Crystal	Symmetry	Case	Functional	Remark	Result
VNa₆F₈	Fm3̄m	-	r2SCAN+U	-	saturation magnetization 0.18 T
TaSb₂	I4/mcm	-	r²SCAN	-	real permittivity ε′ at 633 nm 13; imaginary dielectric function ε2(633 nm) 24
AlPbCsTe₃	Cmcm	-	r2SCAN+rVV10	-	zz component of the Al electric-field-gradient tensor in its principal axis system -2.42 ×10²¹ V/m²; (Vxx − Vyy)/Vzz at the Al site 0.36; magnitude of the Al quadrupole coupling constant 8.57 MHz; position of the highest-frequency peak in the aluminum NQR spectrum 2.51 MHz
ZnNa₄AsP	R3m	-	r²SCAN	-	ΔHf -0.53 eV/atom
MnCe₂BaS₅	I4/mcm	-	r²SCAN	-	zz component of the Ba electric-field-gradient tensor in its principal axis system -3.15 ×10²¹ V/m²; (Vxx − Vyy)/Vzz at the Ba site 0.09; magnitude of the Ba quadrupole coupling constant 18.0 MHz; position of the highest-frequency peak in the barium NQR spectrum 8.99 MHz; zz component of the Mn electric-field-gradient tensor in its principal axis system -3.58 ×10²¹ V/m²; (Vxx − Vyy)/Vzz at the Mn site 0.04
MgInGaTe4	I-4	electrons	HSE06+SOC	-	maximum PF/τ at 300 K with a Seebeck coefficient of at least 100 μV/K in magnitude 10 ×10¹⁰ W/(m K² s)
PdNa₄P₂S₈	P1̄	-	r²SCAN	-	m*_DOS (electrons) 5.2 m₀; effective density of states for electrons at T = 300 K 2.9e+20 cm^-3; energy of the next conduction band above the lowest one 1.27 eV; hole effective mass mp* 2.1 m₀; m*_DOS,h 4.0 m₀; effective density of states at the valence band edge at 300 K 2e+20 cm^-3
Zn0.1Cd0.9Te	P63mc	random alloy	r2SCAN+rVV10	-	mean separation between nearest-neighbor zinc and tellurium atoms 2.66 Å; mean separation between nearest-neighbor cadmium and tellurium atoms 2.82 Å
zincblende GaP	-	V_P–Si_Ga center	r²SCAN	Si_Ga–v_P can rearrange into a lower defect; v_P can rearrange into a lower defect	binding energy (positive means attraction) for (Si_Ga-V_P)²⁺ formed from Si_Ga¹⁺ + V_P¹⁺ -0.23 eV; binding energy (positive means attraction) for (Si_Ga-V_P)⁰ formed from Si_Ga¹⁺ + V_P¹⁻ 0.38 eV; binding energy (positive means attraction) for (Si_Ga-V_P)¹⁻ formed from Si_Ga¹⁺ + V_P²⁻ 0.95 eV
MoTiGe₂Si₂	Amm2	uniaxial ε_[001] = +2%, ε⊥ = 0	r²SCAN	-	min. optical phonon freq. at Γ (imag. as negative) 134.8 cm⁻¹
LaMg2Ru	Cmcm	-	r²SCAN	-	plasma frequency ωp 2.96 eV; vF,rms 3.17 ×10⁵ m/s; ρλ 20.2 ×10⁻¹⁶ Ω m²; minimum plasma energy ħω_p 2.50 eV; largest intraband plasma frequency 3.29 eV; ρ0λ along the best axis 16.7 ×10⁻¹⁶ Ω m²
W₂NaRb₃O₈	P3̄m1	-	r²SCAN	-	distance to the convex hull 1 meV per atom; E_coh 5.36 eV/atom; crystallographic density Dx 4.98 g cm⁻³; formation enthalpy with spin-orbit coupling -2.350 eV/atom